r²SCAN predicts that the L12 NbZn3 (111) surface (NbZn3 termination above NbZn3) has an average surface stress (f_xx + f_yy)/2 (positive in tension) of 1.2 N/m. PET-OMat-S (machine-learned potential) predicts that MgTi2Zr3 (P4/mmm, no. 123) has a Hill shear modulus of 28.24 GPa, a VRH Young's modulus of 74.82 GPa, an elastic constant C11 of 124.7 GPa, an elastic constant C12 of 45.97 GPa, an elastic constant C13 of 52.90 GPa and an elastic constant C33 of 92.43 GPa. HSE gives LaScRuO6 (P312) a calculated E_g of 0.39 eV. HSE06+D3(BJ) predicts that Sb substituting for W (site 1 of 3) in W3VS7Te (P3m1) (1 in 12) (remark: doubtful: it includes the strain energy of another functional's geometry) has a substitution energy of 5.79 eV. r²SCAN gives BCu3S4 (I-42m, no. 121) a bulk modulus K of 103 GPa. r2SCAN+rVV10 with HSE06 band edges predicts that a vacancy on the sulfur sublattice in ordered AgAlTe1.5S0.5 (C2, no. 5) has an unpaired electron count at charge +2 of 0.00, an unpaired electron count at charge 0 of 0.00, an unpaired electron count at charge -1 of 1 and an unpaired electron count at charge -2 of 0.00. r2SCAN+U gives B2FeO6Pb (R-3, no. 148) a nearest-neighbour bond length d(B–O) of 1.38 angstrom, a nearest-neighbour bond length d(Fe–O) of 2.02 angstrom and a nearest-neighbour bond length d(Pb–O) of 2.38 angstrom. r²SCAN gives Zr4FePt (P4/mcc) a PDOS(E_F) of zirconium 4d orbitals per eV per atom of Zr of 1.30, a PDOS(E_F) of iron 3d orbitals per eV per atom of Fe of 0.91 and a PDOS(E_F) of platinum 5d orbitals per eV per atom of Pt of 0.25.